Simulation summary

With DFT (r2SCAN), we obtain for CuMnNbS4 (Imma) an energy above hull of 41 meV/atom, a cohesive energy of 4.55 eV/atom, a states at Fermi level of 0.36 per eV per atom, an unenhanced Sommerfeld coefficient of 5.88 mJ/(mol K²) and a density of 4.37 g/cm³.
Calculations on La2MnPt3Sb4 (P-4m2) with DFT (r2SCAN) yield an energy above hull of 119 meV/atom, a cohesive energy of 4.73 eV/atom, a states at Fermi level of 0.32 per eV per atom, an unenhanced Sommerfeld coefficient of 7.5 mJ/(mol K²), a density of 10.07 g/cm³ and a formation energy with spin-orbit coupling of -0.878 eV/atom.
With DFT (r2SCAN), we obtain for Hf6RhSb2 (P-62m) an energy above hull of 0.0 meV/atom, a cohesive energy of 6.03 eV/atom, a states at Fermi level of 0.51 per eV per atom, an unenhanced Sommerfeld coefficient of 10.71 mJ/(mol K²), a density of 12.47 g/cm³ and a formation energy with spin-orbit coupling of -0.626 eV/atom.
Calculations on CaAu2Al3 (C2/m) with DFT (r2SCAN) yield an energy above hull of 86 meV/atom, a cohesive energy of 3.84 eV/atom, a states at Fermi level of 0.39 per eV per atom, an unenhanced Sommerfeld coefficient of 5.46 mJ/(mol K²), a density of 7.02 g/cm³ and a formation energy with spin-orbit coupling of -0.588 eV/atom.
Calculations on Zr4GeP2 (Cmcm) with DFT (r2SCAN) yield an energy above hull of 62 meV/atom, a cohesive energy of 5.97 eV/atom, a states at Fermi level of 0.32 per eV per atom, an unenhanced Sommerfeld coefficient of 5.25 mJ/(mol K²) and a density of 5.96 g/cm³.
Calculations on Ti4NbIn3 (I4/mmm) with DFT (r2SCAN) yield an energy above hull of 6 meV/atom, a cohesive energy of 4.28 eV/atom, a states at Fermi level of 0.48 per eV per atom, an unenhanced Sommerfeld coefficient of 9.04 mJ/(mol K²) and a density of 7.08 g/cm³.
As measured, LaMnO3 (Pnma) has a density of 6.57 g/cm³. With r²SCAN+U, we obtain for lanthanum manganite (LaMnO3) (C2/c) an energy above hull of 0.0 meV/atom, a states at Fermi level of 0.05 per eV per atom, an unenhanced Sommerfeld coefficient of 0.60 mJ/(mol K²) and a density of 6.64 g/cm³.
With DFT (r2SCAN), we obtain for La3Ni2Ru4 (P-1) an energy above hull of 4 meV/atom, a cohesive energy of 5.35 eV/atom, a states at Fermi level of 0.69 per eV per atom, an unenhanced Sommerfeld coefficient of 14.58 mJ/(mol K²) and a density of 9.62 g/cm³.
Calculations on Sc3Zn2In4 (C2/m) with DFT (r2SCAN) yield an energy above hull of 52 meV/atom, a cohesive energy of 3.16 eV/atom, a states at Fermi level of 0.48 per eV per atom, an unenhanced Sommerfeld coefficient of 10.26 mJ/(mol K²) and a density of 6.45 g/cm³.
Calculations on Ra2PtScO6 (Fm-3m) with DFT (r2SCAN) yield an energy above hull of 0.0 meV/atom, a cohesive energy of 5.38 eV/atom, a states at Fermi level of 0.50 per eV per atom, an unenhanced Sommerfeld coefficient of 11.8 mJ/(mol K²), a density of 9.29 g/cm³ and a formation energy with spin-orbit coupling of -2.430 eV/atom.
Calculations on Y3Zn11 (Immm) with DFT (r2SCAN) yield an energy above hull of 0.0 meV/atom, a cohesive energy of 2.42 eV/atom, a states at Fermi level of 0.41 per eV per atom, an unenhanced Sommerfeld coefficient of 13.6 mJ/(mol K²) and a density of 6.71 g/cm³.
Calculations on Sc2HfP3 (C2/m) with DFT (r2SCAN) yield an energy above hull of 0.0 meV/atom, a cohesive energy of 5.73 eV/atom, a states at Fermi level of 0.25 per eV per atom, an unenhanced Sommerfeld coefficient of 3.54 mJ/(mol K²), a density of 5.44 g/cm³ and a formation energy with spin-orbit coupling of -1.631 eV/atom.
Calculations on Sc2Ni3CuSi4 (P-4m2) with DFT (r2SCAN) yield an energy above hull of 0.0 meV/atom, a cohesive energy of 5.20 eV/atom, a states at Fermi level of 0.40 per eV per atom, an unenhanced Sommerfeld coefficient of 9.4 mJ/(mol K²) and a density of 5.32 g/cm³.
Calculations on WRh2Cu (Pmmn) with DFT (r2SCAN) yield an energy above hull of 40 meV/atom, a cohesive energy of 5.84 eV/atom, a states at Fermi level of 0.42 per eV per atom, an unenhanced Sommerfeld coefficient of 3.92 mJ/(mol K²), a density of 13.82 g/cm³ and a formation energy with spin-orbit coupling of -0.152 eV/atom.
With DFT (r2SCAN), we obtain for LaYCu2Si2 (P-3m1) an energy above hull of 0.0 meV/atom, a cohesive energy of 4.90 eV/atom, a states at Fermi level of 0.31 per eV per atom, an unenhanced Sommerfeld coefficient of 4.38 mJ/(mol K²) and a density of 5.69 g/cm³.
Calculations on La4BiSbN (Cmcm) with r²SCAN+rVV10 yield an energy above hull of 67 meV/atom, a cohesive energy of 5.13 eV/atom, a states at Fermi level of 0.46 per eV per atom, an unenhanced Sommerfeld coefficient of 7.63 mJ/(mol K²), a density of 7.18 g/cm³ and a formation energy with spin-orbit coupling of -1.263 eV/atom.
Calculations on La6Ag5Sb (Immm) with DFT (r2SCAN) yield an energy above hull of 55 meV/atom, a cohesive energy of 3.80 eV/atom, a states at Fermi level of 0.94 per eV per atom, an unenhanced Sommerfeld coefficient of 26.6 mJ/(mol K²), a density of 7.30 g/cm³ and a formation energy with spin-orbit coupling of -0.426 eV/atom.
With DFT (r2SCAN), we obtain for Sc6Ir7Al16 (Fm-3m) an energy above hull of 6 meV/atom, a cohesive energy of 5.48 eV/atom, a states at Fermi level of 0.47 per eV per atom, an unenhanced Sommerfeld coefficient of 31.9 mJ/(mol K²), a density of 7.29 g/cm³ and a formation energy with spin-orbit coupling of -0.947 eV/atom.
With r²SCAN+rVV10, we obtain for LaY4Te5 (Immm) an energy above hull of 35 meV/atom, a cohesive energy of 5.01 eV/atom, a states at Fermi level of 0.59 per eV per atom, an unenhanced Sommerfeld coefficient of 14.0 mJ/(mol K²), a density of 6.29 g/cm³ and a formation energy with spin-orbit coupling of -1.587 eV/atom.
With DFT (r2SCAN), we obtain for CaPtAs (I41md) an energy above hull of 0.0 meV/atom, a cohesive energy of 4.70 eV/atom, a states at Fermi level of 0.30 per eV per atom, an unenhanced Sommerfeld coefficient of 2.10 mJ/(mol K²), a density of 8.07 g/cm³ and a formation energy with spin-orbit coupling of -1.131 eV/atom.
Calculations on La2AuZnSi2 (P-6m2) with DFT (r2SCAN) yield an energy above hull of 17 meV/atom, a cohesive energy of 4.50 eV/atom, a states at Fermi level of 0.79 per eV per atom, an unenhanced Sommerfeld coefficient of 11.16 mJ/(mol K²), a density of 7.12 g/cm³ and a formation energy with spin-orbit coupling of -0.832 eV/atom.
With DFT (r2SCAN), we obtain for Zr3Ti2Ir3 (P63/mcm) an energy above hull of 1 meV/atom, a cohesive energy of 6.85 eV/atom, a states at Fermi level of 0.82 per eV per atom, an unenhanced Sommerfeld coefficient of 15.52 mJ/(mol K²), a density of 11.01 g/cm³ and a formation energy with spin-orbit coupling of -0.875 eV/atom.
Calculations on CaYRhAg (P4mm) with DFT (r2SCAN) yield an energy above hull of 94 meV/atom, a cohesive energy of 4.12 eV/atom, a states at Fermi level of 0.62 per eV per atom, an unenhanced Sommerfeld coefficient of 5.88 mJ/(mol K²) and a density of 6.36 g/cm³.
Calculations on K8Tl11 (R-3c) with DFT (r2SCAN) yield an energy above hull of 0.0 meV/atom, a cohesive energy of 1.76 eV/atom, a states at Fermi level of 0.32 per eV per atom, an unenhanced Sommerfeld coefficient of 14.2 mJ/(mol K²), a density of 5.67 g/cm³ and a formation energy with spin-orbit coupling of -0.237 eV/atom.
Calculations on K5Pb2S5 (C2/m) with r²SCAN+rVV10 yield an energy above hull of 45 meV/atom, a cohesive energy of 3.23 eV/atom, a states at Fermi level of 0.19 per eV per atom, an unenhanced Sommerfeld coefficient of 5.4 mJ/(mol K²), a density of 3.49 g/cm³ and a formation energy with spin-orbit coupling of -1.016 eV/atom.
Calculations on LaAgAuSi2 (I-4m2) with DFT (r2SCAN) yield an energy above hull of 0.0 meV/atom, a cohesive energy of 4.52 eV/atom, a states at Fermi level of 0.25 per eV per atom, an unenhanced Sommerfeld coefficient of 3.00 mJ/(mol K²), a density of 8.47 g/cm³ and a formation energy with spin-orbit coupling of -0.618 eV/atom.
With DFT (r2SCAN), we obtain for Rh2TiS4 (C2/m) an energy above hull of 75 meV/atom, a cohesive energy of 4.82 eV/atom, a states at Fermi level of 0.12 per eV per atom, an unenhanced Sommerfeld coefficient of 1.96 mJ/(mol K²) and a density of 5.34 g/cm³.
With DFT (r2SCAN), we obtain for Y2Pd3Au3 (R32) an energy above hull of 89 meV/atom, a cohesive energy of 4.61 eV/atom, a states at Fermi level of 0.50 per eV per atom, an unenhanced Sommerfeld coefficient of 9.36 mJ/(mol K²), a density of 11.85 g/cm³ and a formation energy with spin-orbit coupling of -0.760 eV/atom.
Calculations on Sr2Mg4GaSn3 (P-4m2) with DFT (r2SCAN) yield an energy above hull of 42 meV/atom, a cohesive energy of 2.77 eV/atom, a states at Fermi level of 0.32 per eV per atom, an unenhanced Sommerfeld coefficient of 7.5 mJ/(mol K²), a density of 4.30 g/cm³ and a formation energy with spin-orbit coupling of -0.463 eV/atom.
Calculations on TaSe3 (Pmmn) with r²SCAN+rVV10 yield an energy above hull of 89 meV/atom, a cohesive energy of 4.78 eV/atom, a states at Fermi level of 0.37 per eV per atom, an unenhanced Sommerfeld coefficient of 3.44 mJ/(mol K²), a density of 7.63 g/cm³ and a formation energy with spin-orbit coupling of -0.673 eV/atom.
Calculations on Fe2Co5Si (Pbam) with DFT (r2SCAN) yield an energy above hull of 91 meV/atom, a cohesive energy of 4.88 eV/atom, a states at Fermi level of 0.53 per eV per atom, an unenhanced Sommerfeld coefficient of 10.08 mJ/(mol K²) and a density of 8.21 g/cm³.
Calculations on SrAu5In (I-4m2) with DFT (r2SCAN) yield an energy above hull of 0.0 meV/atom, a cohesive energy of 3.53 eV/atom, a states at Fermi level of 0.26 per eV per atom, an unenhanced Sommerfeld coefficient of 4.27 mJ/(mol K²), a density of 13.57 g/cm³ and a formation energy with spin-orbit coupling of -0.483 eV/atom.